First-principles data

According to r2SCAN, ZrAuCuSn (F-43m, No. 216) has a cell volume of 294.8 Å³ and a number of atoms in the cell of 16.

At the r²SCAN+SOC level, SrPtZn (P-62m) shows a cell volume of 196.2 Å³, a number of formula units Z of 3 and a volume per atom of 21.80 Å³.

According to r²SCAN+U, ScVF6 (R-3, No. 148) has a volume of the unit cell (hexagonal axes, Z = 3) of 337.2 Å³.

At the LDA level, LaCaSi4 (P6/mmm, No. 191) shows a cell volume (Z = 1) of 119.0 Å³.

According to SOGGA11, Si3Ge (C2/m, No. 12) has a cell volume V of 328.4 Å³ and a number of formula units Z of 4.

At the RPBE level, filled skutterudite CeFe4P12 (Im-3) shows a unit-cell volume of 480.4 Å³ and a number of atoms in the cell of 34.

According to r2SCAN, Mg3Cu8Sn (R3m) has a unit cell volume (hexagonal axes) of 509.4 Å³, a number of atoms in the cell of 36 and a volume per atom of 14.15 Å³.

According to PBEsol, CsSrP (P4/nmm, No. 129) has a conventional cell volume of 225.2 Å³ and a number of formula units Z of 2.

According to MS0, V4In3 (P6/mmm, No. 191) (remark: not the ground state; doubtful) has a unit cell volume (7 atoms) of 119.6 Å³.

According to r2SCAN, Ta2Co3Zn2 (R-3m, No. 166) has a unit cell volume (hexagonal axes, Z = 3) of 292.9 Å³.

At the r²SCAN+D3(BJ) level, HfVCN (Pmn21) shows a unit cell volume of 85.87 Å³ and a number of formula units Z of 2.

At the HSE06 level, CsYMnCl6 (P312) shows a cell volume of 311.9 Å³, a number of atoms in the cell of 9 and a volume per atom of 34.65 Å³.

According to r²SCAN+rVV10, V2Co3Ni (Cmmm, No. 65) has a volume of the conventional unit cell (12 atoms) of 129.9 Å³ and a volume per atom of 10.82 Å³.

At the r2SCAN level, Al2GaSb3 (R3, No. 146) shows a unit cell volume (hexagonal axes, Z = 6) of 1053 Å³.

At the r²SCAN+U level, V2SiO6 (P21/c, No. 14) shows a unit-cell volume (36 atoms) of 378.7 Å³ and a volume per atom of 10.52 Å³.

At the r2SCAN level, ZrFeCoGe2 (I-4m2) shows a unit cell volume (10 atoms) of 151.1 Å³ and a volume per atom of 15.11 Å³.

At the r²SCANh level, Ca16ZrGe15O48 (P-1, No. 2) shows a cell volume (80 atoms) of 834.4 Å³.

According to r2SCAN, Mg6GaSi (Amm2, No. 38) has a cell volume of 323.8 Å³ and a number of formula units Z of 2.

According to PBEsol, Au5Cu (Amm2, No. 38) has a volume of the conventional unit cell (Z = 2) of 194.7 Å³ and a volume per atom of 16.23 Å³.

At the PBE level, Zn2HfSnO6 (R3, No. 146) shows a cell volume (hexagonal axes, 30 atoms) of 354.6 Å³.

According to PBEsol, PbTiO2Se (Pmm2, No. 25) has a unit-cell volume (Z = 1) of 87.44 Å³.

According to HSE06, YPdAg4 (F-43m, No. 216) has a unit cell volume (Z = 4) of 460.5 Å³.

At the PET-MAD-S 1.6 (machine-learned potential) level, wurtzite ZnO (P63mc) shows a volume of the conventional unit cell (4 atoms) of 47.20 Å³.

At the r²SCAN+rVV10 level, C18H17ClN2O2 (P-1, No. 2) shows a unit cell volume of 743.2 Å³ and a number of formula units Z of 2.